DFT results

formula  symmetry  method  result
AlGa9In2S9Se3  P31m, #157  PBE+D3(BJ)  unit cell volume (24 atoms) 558.2 Å³
NaCl-type lithium iodide  -  B3LYP  unit cell volume (Z = 4) 229.7 Å³; volume per atom 28.71 Å³
t-hafnium(IV) oxide  -  r2SCAN meta-GGA  unit cell volume 65.58 Å³; number of formula units Z 2
rock-salt zirconium(II) oxide  -  LAK  unit cell volume (Z = 4) 99.70 Å³
AgBaLaSSe2  Cmcm, #63  r2SCAN+rVV10  unit cell volume 657.8 Å³; number of formula units Z 4
Cs2I6KMn  P-3m1, #164  r2SCAN+U+rVV10  unit cell volume (Z = 1) 462.0 Å³
Al2Th  I41/amd, #141  r2SCAN meta-GGA  unit cell volume 283.2 Å³; number of formula units Z 4; volume per atom 23.60 Å³
CsIn2SbAs  Pmmn  GGA-PBEsol  unit cell volume (10 atoms) 332.2 Å³; volume per atom 33.22 Å³
N3PZn2  Cmc21, #36  r2SCAN meta-GGA  unit cell volume (24 atoms) 250.6 Å³
AgIr2Mg3  P4/mmm, #123  r2SCAN-L  unit cell volume (6 atoms) 95.21 Å³
niobium monophosphide  Fm-3m, #225  GGA-PBEsol  unit cell volume (Z = 4) 126.4 Å³; volume per atom 15.80 Å³
Ru5Al  P-62m  r2SCAN meta-GGA  unit cell volume 81.62 Å³; number of formula units Z 1; volume per atom 13.60 Å³